[r2SCAN] SrPtSbO6 [P312, no. 149]: isochoric heat capacity (50 K) = 34.2 J/(mol K), isochoric heat capacity (100 K) = 77.4 J/(mol K), isochoric heat capacity (200 K) = 137.7 J/(mol K), isochoric heat capacity (298 K) = 172.8 J/(mol K), isochoric heat capacity (600 K) = 208.8 J/(mol K), isochoric heat capacity (1000 K) = 218.7 J/(mol K)
[r2SCAN+rVV10] C10H8MnO6 [C2/c, no. 15]: isochoric heat capacity (50 K) = 55 J/(mol K), isochoric heat capacity (100 K) = 115 J/(mol K), isochoric heat capacity (200 K) = 198 J/(mol K), isochoric heat capacity (298 K) = 262 J/(mol K), isochoric heat capacity (600 K) = 408 J/(mol K), isochoric heat capacity (1000 K) = 503 J/(mol K)